DFT-PBE run on LaMg2Pd (Cmcm) finished: unit cell volume (16 atoms) = 383.8 Å³
DFT-PBEsol run on NbPt3 (Pmmn) finished: unit cell volume = 122.8 Å³, number of atoms in the cell = 8, volume per atom = 15.35 Å³
rev-vdW-DF2 run on In2Ga2AsP3 (P3m1) finished: unit cell volume = 191.6 Å³, number of formula units Z = 1, volume per atom = 23.95 Å³
DFT-r2SCAN run on Be3Cd2Zn2S7 (R3m) finished: unit cell volume (hexagonal axes, 42 atoms) = 789.7 Å³